Simulation summary

Q: What does r2SCAN give for Ba2Sn7 (R-3m)?
A: The hyperbolic bandwidth is 0.00 eV and the mean imaginary part of the interband dielectric function from 800 to 2500 nm is 67.

Q: What does r2SCAN give for BaZn2In2 (No. 139)?
A: The hyperbolic bandwidth is 0.00 eV and the mean imaginary part of the interband dielectric function from 800 to 2500 nm is 21.

Q: What does r2SCAN give for Ca2Ir4GeP3 (P-4m2)?
A: The hyperbolic bandwidth is 0.14 eV and the mean imaginary part of the interband dielectric function from 800 to 2500 nm is 36.

Q: What does r2SCAN give for Sr2Ir3AgGa4 (No. 115)?
A: The hyperbolic bandwidth is 0.00 eV and the mean imaginary part of the interband dielectric function from 800 to 2500 nm is 43.